Simulation summary

1. Re2STe3 (P-1), free-standing 2D crystal, 2 monolayers: r2SCAN+D3(BJ)-ATM m<sub>e</sub>* 1.51 mₑ